Calculated properties

According to HSE06, β-bismuth(III) arsenate has a cell volume V of 303.1 Å³ and a number of formula units Z of 4. According to PBE, V2KO4 in C2/m, monoclinic has a cell volume V of 189.4 Å³ and a number of formula units Z of 2. According to PET-OMat-S (machine-learned potential), Li2K4AsSb in Amm2, orthorhombic has a cell volume V of 538.5 Å³ and a number of formula units Z of 2. According to r2SCAN, Au2K6IBr3 in C2, monoclinic has a cell volume V of 909.7 Å³ and a number of formula units Z of 2. According to r2SCAN+rVV10, Sn4AgCs3 in Pmmn, orthorhombic has a cell volume V (Z = 2) of 680.5 Å³. At the r2SCAN level, Rh6MnTi in P4/mmm, tetragonal shows a cell volume V (8 atoms) of 111.0 Å³. At the revTPSS level, pyrite-type manganese ditelluride shows a cell volume V (Z = 4) of 278.9 Å³. At the r2SCAN level, AlDy2KO5 in I4/mcm, tetragonal shows a cell volume V of 458.3 Å³ and a number of formula units Z of 4. At the MACE-MPA-0 (machine-learned potential) level, PbTe in P63/mmc shows a cell volume V of 178.0 Å³ and a number of atoms in the cell of 4. According to PBE, HfPbCa2O6 in I4/m, tetragonal has a cell volume V (Z = 2) of 278.0 Å³. At the PBEsol level, SnAu2SrBa in Cm, monoclinic shows a cell volume V (30 atoms) of 840.5 Å³. According to r2SCAN, Al3GaN2P2 in P3m1, trigonal has a cell volume V of 122.4 Å³ and a number of formula units Z of 1. According to r2SCAN, Co3RhFe4 in P4/mmm, tetragonal has a cell volume V of 95.94 Å³ and a number of formula units Z of 1. At the PET-MAD-S 1.6 (machine-learned potential) level, Ag2CuSbTe4 in I-4 shows a cell volume V (Z = 2) of 504.3 Å³. At the r2SCAN level, Mn2NbTi2 in Cmcm, orthorhombic shows a cell volume V (20 atoms) of 285.2 Å³. According to r2SCAN+rVV10, PtTiSe4 in C2/m, monoclinic has a cell volume V of 267.8 Å³ and a number of formula units Z of 2. According to r2SCAN, GeNbO in P21/c, monoclinic has a cell volume V (60 atoms) of 861.0 Å³. According to HSE06, Bi4Ca4SrBa3S2 in Amm2, orthorhombic has a cell volume V of 1006 Å³, a number of atoms in the cell of 28 and a volume per atom of 35.92 Å³. At the PBEsol level, Mg3NH3 in Pm-3m shows a cell volume V (7 atoms) of 73.52 Å³. According to MACE-MPA-0 (machine-learned potential), TaPt2Se3Te3 in Cm has a cell volume V (18 atoms) of 482.0 Å³. At the r2SCAN level, Np2CdRb3O9 in P-3m1, trigonal shows a cell volume V of 237.2 Å³, a number of atoms in the cell of 15 and a volume per atom of 15.81 Å³. According to rev-vdW-DF2, HfSnS2Se2 in P2/m, monoclinic has a cell volume V (Z = 1) of 147.6 Å³ and a volume per atom of 24.60 Å³. At the r2SCAN+rVV10 level, GaGe2Bi in I-42d, tetragonal shows a cell volume V of 434.4 Å³ and a number of atoms in the cell of 16. At the r2SCAN level, InK4I3Br2 in C2/m, monoclinic shows a cell volume V of 821.3 Å³ and a number of formula units Z of 2. At the LDA level, BeHg4Te5 in Imm2, orthorhombic shows a cell volume V of 616.5 Å³ and a number of formula units Z of 2. According to PET-OMat-S (machine-learned potential), TiTaC2 in R-3m has a cell volume V (hexagonal axes, Z = 3) of 128.9 Å³. According to PBEsol, In3Ag2 in P-3m1, trigonal has a cell volume V of 111.3 Å³ and a number of formula units Z of 1. At the r2SCAN level, Y4HfZn5 in P4/mmm shows a cell volume V of 215.2 Å³ and a number of atoms in the cell of 10. At the HSE06 level, HgCd3S4 in P-43m shows a cell volume V (8 atoms) of 204.7 Å³. At the HSE06 level, Ni3Ca2 in P-3m1, trigonal shows a cell volume V of 111.9 Å³ and a number of atoms in the cell of 5. At the r2SCAN level, GaCdAsS in Pmm2, orthorhombic shows a cell volume V (Z = 1) of 96.60 Å³. At the rev-vdW-DF2 level, MgK2GeS4 in I-42m, tetragonal shows a cell volume V of 376.3 Å³ and a number of atoms in the cell of 16.